compound  symmetry  method  remark  result
KPt2Se3  R-3m  HSE06 + spin-orbit coupling  -  intrinsic Seebeck coefficient along the a axis at 900 K -548 μV K⁻¹; thermoelectric power of the undoped crystal parallel to the c axis at 900 K -480 μV K⁻¹
CdZnSe2  P-4m2, tetragonal  r²SCAN + spin-orbit coupling  -  intrinsic Seebeck coefficient along the a axis at 900 K -510 μV K⁻¹; thermoelectric power of the undoped crystal parallel to the c axis at 900 K -522 μV K⁻¹
Rb3BAs2  C2/c, monoclinic  r²SCAN + spin-orbit coupling  -  undoped thermopower at 900 K with ∇T along the direction of best electrical conduction -944 μV K⁻¹; Seebeck coeff. (intrinsic, 2nd most conductive direction, 900 K) -751 μV K⁻¹; undoped Seebeck coefficient along the third-best conducting direction at 900 K -642 μV K⁻¹
ZnSiAsP  Cc  r²SCAN + spin-orbit coupling  -  undoped thermopower at 900 K with ∇T along the direction of best electrical conduction -18 μV K⁻¹; Seebeck coeff. (intrinsic, 2nd most conductive direction, 900 K) -160 μV K⁻¹; undoped Seebeck coefficient along the third-best conducting direction at 900 K -126 μV K⁻¹
MgSb4Se7  C2/m, monoclinic  HSE06 + spin-orbit coupling  -  undoped thermopower at 300 K with ∇T along the direction of best electrical conduction -355 μV K⁻¹; undoped thermopower at 600 K with ∇T along the direction of best electrical conduction -236 μV K⁻¹; undoped thermopower at 900 K with ∇T along the direction of best electrical conduction -184 μV K⁻¹; Seebeck coeff. (intrinsic, 2nd most conductive direction, 300 K) -406 μV K⁻¹; Seebeck coeff. (intrinsic, 2nd most conductive direction, 600 K) -347 μV K⁻¹; Seebeck coeff. (intrinsic, 2nd most conductive direction, 900 K) -250 μV K⁻¹
CdZn4Se5  R3m  r²SCAN + spin-orbit coupling  -  Seebeck coefficient S of the undoped material at 900 K -596 μV K⁻¹
Ta2Co2AlSb  I-42d, tetragonal  r²SCAN + spin-orbit coupling  The undoped crystal's own electrons and holes change the coefficient by 10 μV/K or more up to 10¹⁹ per cm³ at 900 K, and the second set's often at heavier doping and lower temperature too. Those values hang on the gap, and on giving electrons and holes the same relaxation time. HSE06 gives these bands a gap of 1.31 eV  Seebeck coefficient S of the undoped material at 600 K -68 μV K⁻¹; Seebeck coefficient S of the undoped material at 900 K -176 μV K⁻¹
BeCdSn2P4  I-4, tetragonal  HSE06 + spin-orbit coupling  -  intrinsic Seebeck coefficient along the a axis at 900 K -246 μV K⁻¹; thermoelectric power of the undoped crystal parallel to the c axis at 900 K 206 μV K⁻¹